formula  space group  case  functional  remark  result
Sb₂AsS₂  C2/m  +4.5% (100) biaxial strain, out-of-plane dimension fixed  HSE06+D3  -  average nearest-neighbor distance 2.443 Å; minimum first-shell distance around As 2.430 Å; first-shell As bond distance (max.) 2.724 Å
Sb₆Se₄Te₅  C2/m  2D form, 2 layers thick  r²SCAN+D3(BJ)  -  average nearest-neighbor distance 2.881 Å; out-of-plane distance between the outermost atoms 17.71 Å; average spacing between adjacent layers 10.24 Å
CdMnSe2  Cm  +1.6% biaxial strain in the (001) plane, other dimensions held  r2SCAN  -  average nearest-neighbor distance 2.591 Å; minimum first-shell distance around Mn 2.558 Å; first-shell Mn bond distance (max.) 2.601 Å
zinc-blende SrO  F-43m  -  r2SCAN  doubtful: two programs disagree under PBEsol  average nearest-neighbor distance 2.424 Å; lattice parameter a 5.597 Å; average Sr-site bond length (4 nearest neighbors) 2.424 Å
Ag₂HgPbS₂Te₂  Aem2  using the Ag₂HgGeS₂Te₂ cell parameters  r2SCAN  -  average nearest-neighbor distance 2.562 Å; average Pb-site bond length (4 nearest neighbors) 2.703 Å
SnGeSe4  C2/m  -  r²SCAN+rVV10  doubtful: two programs disagree under rev-vdW-DF2  average nearest-neighbor distance 2.600 Å; lattice parameter a 12.79 Å
boron arsenide (BAs)  -  (110)-cut slab, ca. 12 Å thick, outermost arsenic exchanged for phosphorus  PBEsol  -  average nearest-neighbor distance 2.016 Å; out-of-plane distance between the outermost atoms 10.09 Å; minimum distance d_min from a substitution site to any atom in the rest of the slab 1.959 Å
AgAsS  Pnma  (001) surface, 8.9 Å film  r2SCAN  -  average nearest-neighbor distance 2.265 Å; slab thickness d between the centres of the outermost atoms 7.933 Å; min. internuclear distance 2.128 Å
Ta2MoO8  Cmm2  +2.4% biaxial strain in the (100) plane, other dimensions held  r2SCAN  -  average nearest-neighbor distance 1.871 Å; minimum first-shell distance around O 1.712 Å; first-shell O bond distance (max.) 2.285 Å
CaAg₆Sn₂  P4/mmm  using the SrAg₆Sn₂ cell parameters  PBEsol  -  average nearest-neighbor distance 2.849 Å; average Ca-site bond length (16 nearest neighbors) 3.614 Å
Mn₂FeAl₃  P4/mmm  under +4.5% shear between [001] and [110]  PBEsol  -  average nearest-neighbor distance 2.435 Å; minimum first-shell distance around Al 2.388 Å; first-shell Al bond distance (max.) 3.169 Å
M'-yttrium tantalate  P2/c  under +2.4% shear between [010] and [001]  HSE06  -  average nearest-neighbor distance 1.970 Å; minimum first-shell distance around Ta 1.863 Å; first-shell Ta bond distance (max.) 2.205 Å